orthorhombic Br₂CS₄ [Pna2₁] / r2SCAN+rVV10 / volume of the unit cell 658.3 Å³ / number of atoms in the cell 28 / volume per atom 23.51 Å³
triclinic Bi₁₆Ca₁₆FeMg₇ [P1] / r2SCAN+rVV10 / unit cell volume (40 atoms) 1229 Å³